compound, space group, system, theory, remark, result
Cs2YbCl4, "I4/mmm, no. 139", "neutral chlorine vacancy defect (v_Cl) (next to 1 Yb), 35-atom cell", PBEsol, -, net spin moment of the cell 1 μB; largest spin moment on one atom 0.026 μB
Co2FeSi, "Fm-3m, no. 225", "palladium-on-iron substitution (Pd_Fe), 1 in 8", WC, doubtful, net spin moment of the cell 37.8 μB
double perovskite La2CoPtO6, -, "bismuth-on-cobalt substitution (Bi_Co), 1 in 4", r2SCAN, -, net spin moment of the cell 8 μB; largest spin moment on one atom 2.561 μB
hexagonal diamond Si, "P63/mmc, no. 194", "vanadium substitutional, 1 in 36", MS-B86bl, "doubtful: the moment doesn't fit the electron count, so bands are partly filled on this k-mesh", net spin moment of the cell 1.148 μB; largest spin moment on one atom 1.280 μB
Rb3KS2, P-4m2, "Bi substituting for S, 1 in 8", r2SCAN, -, net spin moment of the cell 1 μB
WMn2Si, "P4/mmm, no. 123", "neutral silicon vacancy defect (v_Si), 32-atom cell", r²SCAN+rVV10, "doubtful: the moment doesn't fit the electron count, so bands are partly filled on this k-mesh", net spin moment of the cell 5.037 μB; largest spin moment on one atom 0.893 μB
YInSe3, R-3, "neutral In vacancy, 30-atom cell", r²SCAN+D3(BJ), -, net spin moment of the cell 2.998 μB; largest spin moment on one atom 0.342 μB
GaAl6P6As, "R3m, no. 160", "neutral aluminum vacancy defect (v_Al) (site 3 of 6), 42-atom cell", LDA, "doubtful: the moment doesn't fit the electron count, so bands are partly filled on this k-mesh", net spin moment of the cell 1.125 μB; largest spin moment on one atom 0.159 μB
Ca2Al2O5, "Ima2, no. 46", "cadmium-on-aluminum substitution (Cd_Al) (4-fold site), 1 in 8", N12, "doubtful: the moment doesn't fit the electron count, so bands are partly filled on this k-mesh", net spin moment of the cell 0.778 μB; largest spin moment on one atom 0.127 μB
BaCrP2O7, "P-1, no. 2", "gold-on-chromium substitution (Au_Cr), 1 in 4", r2SCAN, -, net spin moment of the cell 11 μB; largest spin moment on one atom 3.344 μB
Mg3Cd3STe5, "P3m1, no. 156", "gallium-on-cadmium substitution (Ga_Cd) (next to 3 S and 1 Te), 1 in 12", BEEF-vdW, "doubtful: the moment doesn't fit the electron count, so bands are partly filled on this k-mesh", net spin moment of the cell 0.556 μB; largest spin moment on one atom 0.119 μB
SrTa4O11, P6322, "Pb substituting for Ta (site 2 of 2), 1 in 8", PBEsol, "doubtful: the moment doesn't fit the electron count, so bands are partly filled on this k-mesh", net spin moment of the cell 0.809 μB; largest spin moment on one atom 0.065 μB